Calculated properties

[the study of a defect in HSE06 (with r2SCAN+rVV10's lattice and size correction)] B2SeS [R3m], As at the Se position: HSE06 acceptor ionisation energy of the defect, measured from the top of the valence band = 0.48 eV, min(E_T − E_V, E_C − E_T) for the deepest defect level in HSE06 = 0.48 eV
[the study of a defect in HSE06 (on r2SCAN's structures)] AlNaO2 [Pbca], F at the O position: HSE06 acceptor ionisation energy of the defect, measured from the top of the valence band = 5.53 eV, min(E_T − E_V, E_C − E_T) for the deepest defect level in HSE06 = 0.17 eV, HSE06 dopant donor ionization energy E_C − E_D = 0.17 eV